Calculated properties

We ran r2SCAN meta-GGA on tetragonal intermetallic Hf₂NbGa (No. 123) and found that its Hf–Ga nearest-neighbor distance is 2.92 Å and its Hf–Nb nearest-neighbor distance is 2.92 Å.
When orthorhombic NaEu(CO₃)₂ (No. 26) is calculated with r2SCAN meta-GGA, the C–O nearest-neighbor distance is 1.28 Å, the Na–O nearest-neighbor distance is 2.29 Å and the Eu–O nearest-neighbor distance is 2.43 Å.
When ZrNb5C6 (C2/m) is calculated with r2SCAN meta-GGA, the Nb–C nearest-neighbor distance is 2.23 Å and the Zr–C nearest-neighbor distance is 2.28 Å.
We ran r2SCAN+rVV10 on orthorhombic FrRb₂As (francium rubidium arsenide) (No. 63) and found that its Rb–As nearest-neighbor distance is 3.51 Å and its Fr–As nearest-neighbor distance is 3.82 Å.